First-principles data

## tetragonal RbCuAlN2 [P-4m2, tetragonal]
PET-OMat-S (machine-learned potential) results
cell volume V: 85.01 Å³
number of atoms in the cell: 5

## cubic TaCu2 [Fd-3m, cubic]
revTPSS results
cell volume V (Z = 8): 319.0 Å³
volume per atom: 13.29 Å³